Simulation summary

crystal	symmetry	functional	result
Ba3As2O8	R-3m	rSCAN	unit cell volume (hexagonal axes, 39 atoms) 614.9 Å³
URhGa5	P4/mmm	DFT (LDA)	volume of the unit cell (Z = 1) 118.2 Å³
NaSnSb (sodium tin antimonide)	P4/nmm	PET-OMat-S (machine-learned potential)	unit-cell volume (6 atoms) 206.0 Å³
NbSnS3Se	Cm	rVV10	cell volume (24 atoms) 573.9 Å³
La-Ru-Rh-Pt compound LaRuRhPt3	Imma	SevenNet-l3i5 (machine-learned potential)	unit cell volume 445.4 Å³; number of formula units Z 4
Tl2SnPbS3 (thallium tin lead sulfide)	Cm	DFT (r2SCAN)	volume of the unit cell (14 atoms) 394.9 Å³
zinc blende beryllium oxide	-	PET-OMAD-S (machine-learned potential)	conventional cell volume (Z = 4) 54.98 Å³
phosphorus trioxide	Fd-3m	SevenNet-l3i5+D3(BJ) (machine-learned potential)	unit cell volume 1375 Å³; number of atoms in the cell 80; volume per atom 17.19 Å³
indium niobate	Cmmm	PET-OMat-S (machine-learned potential)	conventional cell volume 155.1 Å³; number of atoms in the cell 12; volume per atom 12.93 Å³
MgCdSe2 (magnesium cadmium selenide)	P-6m2	PBEsol+D3(BJ)	unit cell volume 99.24 Å³; number of formula units Z 1
Hf3Ge3N8	R-3m	DFT-PBEsol	unit cell volume (hexagonal axes, Z = 3) 487.3 Å³; volume per atom 11.60 Å³
Sb4Se3S3	Pmn2_1	SevenNet-0+D3(BJ) (machine-learned potential)	cell volume V 496.5 Å³; number of formula units Z 2
TiAsPO6F2	P3m1	HSE06+D3	unit cell volume 149.4 Å³; number of formula units Z 1; volume per atom 13.58 Å³
CaZnGe	P63/mmc	hybrid DFT (HSE06)	unit cell volume (6 atoms) 132.2 Å³; volume per atom 22.03 Å³
magnesium indium telluride	I-4	DFT-PBEsol	volume of the conventional unit cell (Z = 2) 483.1 Å³
Pd2Au3Cu2Si3 (palladium gold copper silicide)	P2/m	RPBE	conventional cell volume 163.8 Å³; number of formula units Z 1
PbGe4S5	I4/mmm	DFT-PBEsol	unit-cell volume 415.2 Å³; number of atoms in the cell 20; volume per atom 20.76 Å³
PtAu2CrO6	P41	r2SCAN+U	unit cell volume (Z = 8) 1071 Å³
Mn2Fe4MgZnN2	I4/mmm	HSEsol	unit cell volume 233.3 Å³; number of atoms in the cell 20
AgZnInSe3 (silver zinc indium selenide)	P1	hybrid DFT (HSE06)	cell volume V 158.8 Å³; number of formula units Z 1; volume per atom 26.47 Å³
Sr8Sb4H2O	I4/mmm	r2SCAN+rVV10	unit cell volume (30 atoms) 856.2 Å³
Zn2InAl2GaO8	Cm	DFT-PBE	unit cell volume 310.7 Å³; number of atoms in the cell 28; volume per atom 11.10 Å³
LiOsWO6 (lithium osmium tungsten oxide)	Pbcn	DFT (r2SCAN)	unit cell volume 391.0 Å³; number of atoms in the cell 36; volume per atom 10.86 Å³
Al6NP4As	P3m1	GFN1-xTB (tight binding)	unit-cell volume 240.2 Å³; number of formula units Z 1; volume per atom 20.02 Å³